Task: estimate the r2SCAN result for GaCoCa in P4/nmm, tetragonal.
Answer: mean Bader basin volume (Ca) 15.4 Å³, mean Bader basin volume (Co) 16.8 Å³ and mean Bader basin volume (Ga) 28.1 Å³

Q: What does r²SCAN+U give for TlWF6 in P-1?
A: The mean Bader basin volume (Tl) is 28.8 Å³, the mean Bader basin volume (W) is 9.4 Å³ and the mean Bader basin volume (F) is 15.1 Å³.

Task: estimate the r2SCAN result for KAlF4 in P4/mmm.
Answer: mean Bader basin volume (K) 20.4 Å³, mean Bader basin volume (Al) 3.0 Å³ and mean Bader basin volume (F) 14.4 Å³

Q: What does r²SCAN+U give for MnRbO2 in P-1, triclinic?
A: The mean Bader basin volume (Rb) is 25.8 Å³, the mean Bader basin volume (Mn) is 10.5 Å³ and the mean Bader basin volume (O) is 15.7 Å³.

Task: estimate the r2SCAN result for NiCa2P2 in C2/m, monoclinic.
Answer: mean Bader basin volume (Ca) 13.7 Å³, mean Bader basin volume (Ni) 16.8 Å³ and mean Bader basin volume (P) 26.9 Å³

Task: estimate the r²SCAN+rVV10 result for TiTl4S4 in P2_1/c, monoclinic.
Answer: mean Bader basin volume (Tl) 29.7 Å³, mean Bader basin volume (Ti) 10.3 Å³ and mean Bader basin volume (S) 30.3 Å³

Task: estimate the r2SCAN result for ZrNi3As2 in C2/m.
Answer: mean Bader basin volume (Zr) 14.2 Å³, mean Bader basin volume (Ni) 11.7 Å³ and mean Bader basin volume (As) 17.0 Å³

Task: estimate the r²SCAN+U+rVV10 result for Tl2AgVCl6 in C2/m.
Answer: mean Bader basin volume (Tl) 32.9 Å³, mean Bader basin volume (Ag) 19.1 Å³, mean Bader basin volume (V) 9.1 Å³ and mean Bader basin volume (Cl) 28.1 Å³

Q: What does r2SCAN give for Hf3NiIr2Ga2Al in Amm2?
A: The mean Bader basin volume (Hf) is 13.1 Å³, the mean Bader basin volume (Ni) is 18.1 Å³, the mean Bader basin volume (Ir) is 24.8 Å³, the mean Bader basin volume (Ga) is 15.6 Å³ and the mean Bader basin volume (Al) is 8.5 Å³.

Task: estimate the r²SCAN+U result for Ca3Co3As4O16 in P2_1/c, monoclinic.
Answer: mean Bader basin volume (Ca) 12.4 Å³, mean Bader basin volume (Co) 10.7 Å³, mean Bader basin volume (As) 7.7 Å³ and mean Bader basin volume (O) 15.6 Å³

Q: What does r2SCAN give for CdRb6F8 in Fm-3m, cubic?
A: The mean Bader basin volume (Rb) is 25.9 Å³, the mean Bader basin volume (Cd) is 14.8 Å³ and the mean Bader basin volume (F) is 17.4 Å³.

Q: What does r2SCAN give for Am2O3 in P-3m1, trigonal?
A: The mean Bader basin volume (Am) is 17.5 Å³ and the mean Bader basin volume (O) is 12.9 Å³.